Computed values

In2STe2 (Imm2)
functional: r²SCAN
conventional cell volume: 340.1 Å³
number of formula units Z: 2
volume per atom: 34.01 Å³

ZrMn6GaPb5 (P-6m2)
functional: HSE
remark: not the ground state; doubtful
unit cell volume: 278.5 Å³
number of formula units Z: 1

ordered Hf0.5Zr0.5Se2 (P-3m1)
functional: rev-vdW-DF2
cell volume V (12 atoms): 299.8 Å³

Hf2VIrO8 (Cmm2)
functional: PET-MAD-S 1.6 (machine-learned potential)
unit cell volume (24 atoms): 272.0 Å³

CoSbO4 (P2/c)
functional: r2SCAN+U
conventional cell volume (12 atoms): 146.0 Å³

CaNi2Ga (P6_3/mmc)
functional: r²SCAN
cell volume V (Z = 2): 142.1 Å³

CaPtCd (Pnma)
functional: r²SCAN
unit cell volume: 264.5 Å³
number of atoms in the cell: 12

Heusler Co2MnSi
functional: r²SCAN
cell volume: 173.9 Å³
number of atoms in the cell: 16

HfVO4 (I-4m2)
functional: SevenNet-0 (machine-learned potential)
conventional cell volume: 154.0 Å³
number of formula units Z: 2

Ru3Rh (P2_1/m)
functional: r²SCAN
volume of the unit cell (Z = 2): 108.3 Å³
volume per atom: 13.54 Å³

SnTi3C2Se2 (P3m1)
functional: r²SCAN
cell volume V (8 atoms): 125.1 Å³

BaPt5 (P6/mmm)
functional: r2SCAN+rVV10
conventional cell volume (6 atoms): 114.6 Å³
volume per atom: 19.10 Å³

Ba2PbGeO6 (P2_1)
functional: vdW-DF2
cell volume (Z = 2): 396.6 Å³
volume per atom: 19.83 Å³

Li3AgCl3Br (I4mm)
functional: GGA-PBE
unit cell volume (16 atoms): 327.0 Å³

full-Heusler Ba2AuSb
functional: PET-MAD-S 1.6 (machine-learned potential)
conventional cell volume (16 atoms): 562.0 Å³
volume per atom: 35.13 Å³

Cu2As (Fm-3m)
functional: r²SCAN
cell volume: 181.3 Å³
number of formula units Z: 4